Computed values

Ba3Sc2V2P2O5 (I4/mmm); r2SCAN; atomic volume: 17.5 Å^3/atom